Crystal & Space group & Method & Remark & Electron band mass [m_0] \\
\hline
Li$_{2}$SrUCl$_{8}$ & Cmmm, orthorhombic & r2SCAN+U & - & 8.50 \\
Cs$_{2}$AgCrI$_{6}$ & Fm$\bar{3}$m, cubic & r2SCAN+U+rVV10 & - & 0.71 \\
ZnGa$_{2}$SnO$_{6}$ & R3, rhombohedral & GGA-PBEsol & - & 0.20 \\
IrTe$_{6}$Cl$_{3}$ & R$\bar{3}$c, rhombohedral & r2SCAN+rVV10 & - & 0.66 \\
Fr$_{3}$TiF$_{6}$ & Immm, orthorhombic & r2SCAN+U & - & 0.94 \\
Hg-1212 (Hg1212) & - & r²SCAN & - & 0.92 \\
Na3USe4 & Cmmm & r2SCAN+rVV10 & - & 7.20 \\
BaCuSb & I4$_{1}$md, tetragonal & r2SCAN+rVV10 & - & 0.17 \\
TlPbSbBr6 & P312 & r²SCAN & doubtful & 0.60 \\
Tl3Mg2NpSe6 & C2/m & r2SCAN+rVV10 & - & 2.10 \\
Li$_{2}$PtS$_{2}$ & Immm, orthorhombic & r²SCAN & - & 0.50 \\
ordered Mg$_{0.6}$Zn$_{0.4}$Se & I$\bar{4}$m2, tetragonal & GGA-PBEsol & - & 0.15 \\
BaAg2SiSe2Te2 & C2 & r2SCAN+rVV10+SOC & - & 0.45 \\
Hg3Zn5S7Se & P3m1 & r²SCAN & - & 0.13 \\
BaTiP$_{2}$S$_{8}$ & P$\bar{3}$, trigonal & r²SCAN & - & 2.80 \\
ordered AlAs$_{0.5}$Sb$_{0.5}$ & Aem2, orthorhombic & GGA-PBEsol & - & 0.29 \\